{"formula": "AgSe3", "sg": "Im-3m", "xc": "GGA-PBE", "maximum phonon frequency at Γ (simulation cell) [cm^-1]": 155.4}
{"formula": "Nb6SnPb", "sg": "Pm-3", "xc": "GGA-PBEsol", "maximum phonon frequency at Γ (simulation cell) [cm^-1]": 202.2}
{"formula": "MoNiAl4", "sg": "I4/mmm", "xc": "SevenNet-l3i5 (machine-learned potential)", "maximum phonon frequency at Γ (simulation cell) [cm^-1]": 411.1}
{"formula": "ordered LaSb0.25P0.75", "sg": "Pm-3m", "xc": "GGA-PBE", "maximum phonon frequency at Γ (simulation cell) [cm^-1]": 194.5, "excess enthalpy over a mechanical mixture of Fm-3m LaP and Fm-3m LaSb [meV per atom]": 72.52}
{"formula": "ScF3", "sg": "R-3c", "xc": "GGA-PBEsol", "maximum phonon frequency at Γ (simulation cell) [cm^-1]": 634.8}